Computed values

Crystal, Symmetry, System, Functional, Remark, Result
SrIn2P2, P63/mmc, S on P's site, DD-RSH-CAM, further charges may be stable, transition level above valence band (+1/0) 1.03 eV; transition level below conduction band (+1/0) 0.00 eV
monoclinic ScBiSe3, "P21/m, monoclinic", -, r2SCAN+rVV10, -, volume 27.4 Å³/atom
tetragonal Rh7HfAs2, "I4/mmm, tetragonal", -, r²SCAN, -, permittivity at 633 nm (ε1) 1.4; permittivity at 633 nm (ε2) 26
orthorhombic Zn3Ni4Ti, "Pmma, orthorhombic", -, r²SCAN, -, volume 11.9 Å³/atom
tetragonal NiCo2W, "P4/mmm, tetragonal", -, r²SCAN, -, lowest optical phonon at the zone centre (negative if imaginary) 136.8 cm⁻¹
Cs2S2, Immm, -, r²SCAN, -, shear modulus 4 GPa; Young's modulus 10 GPa
"melt-quenched amorphous Hf–Ta–Zr–O (21.4 at.% Hf, 5.5 at.% Ta, 5.5 at.% Zr and 67.6 at.% O)", -, -, r2SCAN+rVV10, a learned potential made the glass, harmonic heat capacity (500 K) 0.346 J/(g K); harmonic heat capacity (600 K) 0.358 J/(g K)
rhombohedral V2Sr3S8, "R-3m, rhombohedral", -, r²SCAN, -, energy above hull 51 meV/atom; cohesive energy 4.53 eV/atom; density 3.25 g/cm³
film of Fm-3m NiSi2 (111) on Fm-3m LuN (100), -, -, r2SCAN+rVV10, this method failed a lab check: work of separation, work of separation 1.77 J/m²
cubic UPbF6, "Fm-3m, cubic", -, r2SCAN+U, -, field gradient Vzz (Pb) -0.74 ×10²¹ V/m²; field gradient's asymmetry (Pb) 0.00; field gradient Vzz (F) 4.90 ×10²¹ V/m²; field gradient's asymmetry (F) 0.09
Mn2IrRhCo2Al2, P-4m2, -, PBEsol, -, lattice constant a 4.118 Å; lattice constant c 5.817 Å
orthorhombic Al3NiPt2, "Ibam, orthorhombic", -, HSE06, doubtful: it includes the strain energy of another functional's geometry, energy relative to the P-4m2 order 19.08 meV/atom
tetragonal HgCs2O2, "I4/mmm, tetragonal", n-type conduction, r2SCAN+SOC, -, highest power factor over relaxation time (300 K) 24 ×10¹⁰ W/(m K² s); highest power factor over relaxation time (600 K) 57 ×10¹⁰ W/(m K² s); highest power factor over relaxation time (900 K) 74 ×10¹⁰ W/(m K² s)
CoAuZn6, P4/mmm, -, r²SCAN, -, "sizes of spin moments (with spin-orbit coupling, Co) 1.51 μB"
Na2PtBr6, R-3, -, r2SCAN+rVV10, -, "electrons per atom (filled shells, Pt 5d) 8.3; band centre from the valence band top (filled shells, Pt 5d) -3.18 eV; electrons per atom (filled shells, Br 4p) 5.4; band centre from the valence band top (filled shells, Br 4p) -1.51 eV"
hexagonal Bi2Zr6Hf, "P-62m, hexagonal", -, r²SCAN, -, quadrupole coupling size (Bi) 76.4 MHz; highest NQR line (Bi) 12.7 MHz
"melt-quenched amorphous BC:H (10 at.% B, 75 at.% C and 15 at.% H, mass density 2.943 g cm⁻³)", -, -, r2SCAN+rVV10, a learned potential made the glass; the glass is under strong stress, Cahill-Pohl minimum thermal conductivity at 300 K 1.9 W/(m K); Cahill-Pohl minimum thermal conductivity at high temperature 5.8 W/(m K); longitudinal speed of sound 15.3 km/s; transverse speed of sound 9.20 km/s
orthorhombic VBa2S3F2, "Pnma, orthorhombic", -, HSE06, -, calculated band gap 2.27 eV
monoclinic USrTl2S4, "P2/m, monoclinic", -, HSE06, -, calculated band gap 1.98 eV
monoclinic KCoFeP2O8, "P21/c, monoclinic", -, r2SCAN+U, -, calculated least direct gap 2.48 eV
Sm2PdGa12, P4/nbm, -, r²SCAN, -, "electrons per atom (filled shells, Sm 5d) 2.2; band centre from the Fermi level (filled shells, Sm 5d) -2.73 eV; electrons per atom (filled shells, Pd 4d) 9.2; band centre from the Fermi level (filled shells, Pd 4d) -4.37 eV; electrons per atom (filled shells, Ga 4s) 1.0; band centre from the Fermi level (filled shells, Ga 4s) -6.73 eV"
NaCuF3, Pnma, -, LDA, -, largest spin moment on one atom 0.000 μB
orthorhombic NpAgRbSe3, "Cmcm, orthorhombic", -, r2SCAN+rVV10 shifted to the HSE06 gap, -, refractive index at long wavelengths 2.54; electronic permittivity 6.46; refractive index at 589 nm 3.20; birefringence at long wavelengths 0.346; birefringence at 589 nm 1.333; onset of direct absorption at 1 per μm 1.81 eV
monoclinic Zn2La2N3, "C2/m, monoclinic", -, r²SCAN, -, shear modulus 78.3 GPa; Young's modulus 195 GPa; Poisson ratio 0.25; density 7.01 g/cm³; hydrostatic bulk modulus 128 GPa; universal anisotropy index 0.04
hexagonal Ir3Nb, "P63/mmc, hexagonal", -, mBEEF, -, density of states within about 0.4 eV of the Fermi level 0.362 states/eV per atom
monoclinic AsS2, "P21, monoclinic", -, r2SCAN+rVV10 and r2SCAN, -, strongest infrared line 271 cm-1; strongest infrared line's intensity 118 km/mol; total infrared intensity 575 km/mol; highest polar longitudinal frequency 493 cm-1
YZrAu4Zn2, P4/mmm, -, r²SCAN, -, width of hyperbolic range 0.00 eV; mean interband ε2 from 800 to 2500 nm 34
tetragonal Ni2Fe3, "I4/mmm, tetragonal", -, r²SCAN, -, "mean linear thermal expansion at 300 K in the full quasi-harmonic approximation by r2SCAN 13.3 10⁻⁶/K; share of the positive part of the expansion at 300 K that modes with a negative Grüneisen parameter cancel, by r2SCAN 0.00 %; mismatch between 21 × 10⁻⁶/K and the mean linear thermal expansion at 300 K by r2SCAN 8.5 10⁻⁶/K"
cubic AlCoMn2, "F-43m, cubic", -, r²SCAN, without LO-TO splitting, highest zone-center phonon 352 cm-1
hexagonal Zn6AgSc2, "P6/mmm, hexagonal", -, r²SCAN, -, resistivity times mean free path along worst axis 19.5 ×10⁻¹⁶ Ω m²
monoclinic CaGe4O9, "C2, monoclinic", "Ge self-interstitial, growth conditions most conducive to defect formation", r2SCAN with HSE06 band edges, -, formation energy with Fermi level at valence band top (charge +4) -8.34 eV; formation energy with Fermi level at valence band top (charge +3) -6.45 eV; formation energy with Fermi level at valence band top (charge +2) -5.27 eV; formation energy with Fermi level at valence band top (charge +1) -1.15 eV; formation energy with Fermi level at valence band top (charge -1) 8.10 eV; formation energy with Fermi level at valence band top (charge -2) 12.61 eV
LaTiO2N, I212121, electrons, HSE06+SOC, -, "highest power factor over relaxation time (with a coefficient of at least 100 microvolt per K, 300 K) 9.7 ×10¹⁰ W/(m K² s)"